TaBO4 [I41/amd], temperature: 300, grain: 20 by Boltzmann equation in r²SCAN => average lattice thermal conductivity at 300 K from the Boltzmann transport equation with r2SCAN 46.10 W/(m K), worst-direction phonon thermal conductivity kph at 300 K (Boltzmann transport, r2SCAN) 43.16 W/(m K), κph anisotropy ratio (max/min, 300 K, r2SCAN-BTE) 1.20, mean ratio of phonon line width to phonon frequency at 300 K (DFT-BTE, r2SCAN) 0.65 %, ratio of coherence conductivity κc to total lattice thermal conductivity κL at 300 K (BTE with the r2SCAN functional) 0.99 %, average lattice thermal conductivity at 300 K for a grain size of 20 nm (r2SCAN) 9 W/(m K)
hexagonal Cu1 Lu1 O2 [P63/mmc, no. 194], temperature: 300 by Boltzmann equation in r²SCAN => average lattice thermal conductivity at 300 K from the Boltzmann transport equation with r2SCAN 21.03 W/(m K), smallest principal value of the lattice thermal conductivity tensor at 300 K calculated with the r²SCAN functional 20.0 W/(m K), κph anisotropy ratio (max/min, 300 K, r2SCAN-BTE) 1.15, mean ratio of phonon line width to phonon frequency at 300 K (DFT-BTE, r2SCAN) 1.48 %, ratio of coherence conductivity κc to total lattice thermal conductivity κL at 300 K (BTE with the r2SCAN functional) 0.61 %
monoclinic phosphoryl nitride [Cc, no. 9], temperature: 300 by Boltzmann equation in r²SCAN => average lattice thermal conductivity at 300 K from the Boltzmann transport equation with r2SCAN 52.12 W/(m K), smallest principal value of the lattice thermal conductivity tensor at 300 K calculated with the r²SCAN functional 48.6 W/(m K), κph anisotropy ratio (max/min, 300 K, r2SCAN-BTE) 1.13, mean ratio of phonon line width to phonon frequency at 300 K (DFT-BTE, r2SCAN) 0.70 %, ratio of coherence conductivity κc to total lattice thermal conductivity κL at 300 K (BTE with the r2SCAN functional) 0.00 %
orthorhombic Al2 Mg1 N4 Si1 [Pmn21, no. 31], temperature: 300 by Boltzmann equation in r²SCAN => average lattice thermal conductivity at 300 K from the Boltzmann transport equation with r2SCAN 103.77 W/(m K), smallest principal value of the lattice thermal conductivity tensor at 300 K calculated with the r²SCAN functional 101 W/(m K), κph anisotropy ratio (max/min, 300 K, r2SCAN-BTE) 1.07, mean ratio of phonon line width to phonon frequency at 300 K (DFT-BTE, r2SCAN) 0.30 %, ratio of coherence conductivity κc to total lattice thermal conductivity κL at 300 K (BTE with the r2SCAN functional) 0.00 %
corundum-type lutetium sesquisulfide, temperature: 300 by Boltzmann equation in r²SCAN => average lattice thermal conductivity at 300 K from the Boltzmann transport equation with r2SCAN 6.59 W/(m K), smallest principal value of the lattice thermal conductivity tensor at 300 K calculated with the r²SCAN functional 6.00 W/(m K), κph anisotropy ratio (max/min, 300 K, r2SCAN-BTE) 1.28, mean ratio of phonon line width to phonon frequency at 300 K (DFT-BTE, r2SCAN) 1.70 %, ratio of coherence conductivity κc to total lattice thermal conductivity κL at 300 K (BTE with the r2SCAN functional) 2.00 %